Calculated properties

* tetragonal cerium dicarbide [I4/mmm]: revTPSS total spin moment 0.00 μB/formula unit
* lanthanum cobaltate (LaCoO3) [R-3c]: r²SCAN total spin moment 0.00 μB/formula unit
* Hf2GeTeS4 [P3m1]: HSE06 total spin moment 0.00 μB/formula unit
* Rh2Ni3 [Immm]: LDA (remark: doubtful) total spin moment 0.03 μB/formula unit
* MoCoNi2 [F-43m]: LDA total spin moment 0.00 μB/formula unit
* Cd3Mn2Te5 [I-4m2]: r2SCAN+rVV10 total spin moment 0.00 μB/formula unit
* BaBe2N2 [I4/mcm]: SCAN total spin moment 0.00 μB/formula unit
* AgPbSbS3 [P21/c]: r²SCAN total spin moment 0.00 μB/formula unit